Computed values

With HSE06, we obtain for AgAl2NiRu [I4mm, no. 107] (+2.25% equibiaxial strain in (001)) a density of states within about 0.2 eV of the Fermi level of 0.257 states/eV per atom.